First-principles data

PBEsol gives Cd₃Zn₃S₅Te in P3m1, #156 a conventional cell volume (Z = 1) of 278.3 Å³. r2SCAN predicts that Ca₅Ir in Pnma, #62 has a unit cell volume (Z = 4) of 816.2 Å³. LDA gives Cd₂SrO₃ in P-3m1, #164 a unit cell volume (6 atoms) of 81.21 Å³. HISS gives RuNiCu in P4mm, #99 (remark: doubtful) a unit cell volume of 77.75 Å³ and a number of atoms in the cell of 6.